First-principles data

1. Hf$_{2}$Ti$_{2}$VN$_{5}$ (#139): PET-OMat-S (machine-learned potential) unit cell volume 209.2 Å³, number of atoms in the cell 20, volume per atom 10.46 Å³
2. LiAlCr$_{2}$V$_{2}$O$_{8}$ (#44): r2SCAN+U unit cell volume (56 atoms) 558.3 Å³